Formula & Space group & Case & Method & Result \\
\hline
Zr5MnSb3 & P-62m & neutral Mn vacancy, Mn-rich & DFT-r2SCAN & unrelaxed formation energy E$_{f}$ 0.40 eV; ΔM$_{tot}$ 4.3 Bohr magnetons \\
BaNd2O4 & Pnma & neutral O vacancy, site 4c at 0.38 0.25 0.52, O-rich & DFT-r2SCAN & unrelaxed formation energy E$_{f}$ 6.85 eV; change in net magnetisation with 4f moments omitted 0.0 Bohr magnetons \\
hexagonal Zr$_{5}$ZnSn$_{3}$ & #193 & neutral Sn-site vacancy (V$_\text{Sn}$), Sn-rich & DFT-r2SCAN & unrelaxed formation energy E$_{f}$ 4.18 eV \\
Bi2Ga4O9 & Pbam & neutral Bi vacancy, Bi-rich & DFT-r2SCAN & unrelaxed formation energy E$_{f}$ 8.84 eV; ΔM$_{tot}$ 1 Bohr magnetons \\
tetragonal CaNi$_{4}$Sn$_{2}$ & #140 & neutral Ca-site vacancy (V$_\text{Ca}$), Ca-rich & DFT-r2SCAN & unrelaxed formation energy E$_{f}$ 2.99 eV; ΔM$_{tot}$ 0.0 Bohr magnetons \\
Ca4In2N & I41/amd & neutral N vacancy, N-rich & DFT-r2SCAN & unrelaxed formation energy E$_{f}$ 3.54 eV \\
InGa2Sb3 & Cc & neutral Sb vacancy, site 4a at 0.37 0.41 0.11, Sb-rich & r2SCAN+rVV10 & unrelaxed formation energy E$_{f}$ 3.32 eV \\
tetragonal Pb$_{3}$O$_{4}$ & - & neutral O-site vacancy (V$_\text{O}$), Wyckoff position 8h (0.09, 0.63, 0), in the O-rich limit & DFT-r2SCAN & unrelaxed formation energy E$_{f}$ 3.23 eV; ΔM$_{tot}$ 0.0 Bohr magnetons \\